Simulation summary

We ran r²SCAN on Ti4C2SbAs (No. 187) and found that its energy above hull is 22 meV/atom, its cohesive energy is 5.82 eV/atom, its states at Fermi level is 0.55 per eV per atom, its unenhanced Sommerfeld coefficient is 10.24 mJ/(mol K²), its density is 6.08 g/cm³ and its formation energy with spin-orbit coupling is -0.896 eV/atom. When SrSO4 (No. 141) is calculated with GGA-PBEsol, the lowest optical phonon at the zone centre (negative if imaginary) is 80.88 cm⁻¹, the mean linear thermal expansion coefficient at 300 K is 10.09 10⁻⁶/K, the thermal expansion coefficient across the c axis at 300 K is 10.27 10⁻⁶/K, the thermal expansion coefficient along the c axis at 300 K is 9.712 10⁻⁶/K, the mean Grüneisen parameter at 300 K is 0.980 and the heat capacity at constant pressure at 300 K is 102.48 J/(mol K). As measured, SrSO4 (Pnma) has a heat capacity of 25.76 cal/(mol K) (298 K).